Computed values

## Co5Ag2Cu [P3m1]
DFT-PBEsol results
unit cell volume: 97.59 Å³
number of atoms in the cell: 8

## Au₂SiSe₃ [Cmc2₁]
DFT-PBEsol results
unit cell volume (24 atoms): 607.8 Å³

## TaTiHfNb₃Si₄ [Pm]
DFT-PBEsol results
unit cell volume: 157.1 Å³
number of atoms in the cell: 10

## Sn4S2SeTe [Pm]
PET-OMat-S (machine-learned potential) results
unit cell volume: 230.5 Å³
number of formula units Z: 1

## rubidium fluoroborate [F4̄3m]
DFT-r2SCAN results
unit cell volume: 396.2 Å³
number of formula units Z: 4

## molybdenum hemicarbide [P3̄m1]
OFR2 results
unit cell volume (3 atoms): 37.22 Å³

## Ag2SnBr6 [R-3]
vdW-DF3-opt2 results
unit cell volume (hexagonal axes): 754.4 Å³
number of atoms in the cell: 27

## ZrNbCN [P4/mmm]
PET-OMat-S (machine-learned potential) results
unit cell volume (4 atoms): 47.66 Å³

## scandium gallium aluminum nitride (ScGaAl₂N₄) [P3m1]
DFT-PBEsol results
unit cell volume: 92.83 Å³
number of formula units Z: 1
volume per atom: 11.60 Å³

## MnCoNi₆ intermetallic [R3̄m]
DFT-PBEsol results
unit cell volume (hexagonal axes, 24 atoms): 257.1 Å³

## β-beryllium monoxide
LDA+U results
unit cell volume: 55.63 Å³
number of atoms in the cell: 8
volume per atom: 6.954 Å³

## zinc beryllium sulfide (Zn₃BeS₄) [R3m]
B3LYP results
unit cell volume (hexagonal axes): 461.5 Å³
number of atoms in the cell: 24
volume per atom: 19.23 Å³

## MgHgGe2P4 [I-4]
DFT-r2SCAN results
unit cell volume: 354.9 Å³
number of atoms in the cell: 16

## Sn₄S₅Se₃ [Pm]
PBE+D3(BJ) results
unit cell volume (12 atoms): 284.5 Å³

## calcium nickel oxide (Ca₄NiO₅) [P4/nmm]
r2SCAN+U results
unit cell volume (80 atoms): 1036 Å³

## gold palladium arsenide (AuPd₅As) [P4/mmm]
DFT (LDA) results
unit cell volume: 107.2 Å³
number of atoms in the cell: 7
volume per atom: 15.32 Å³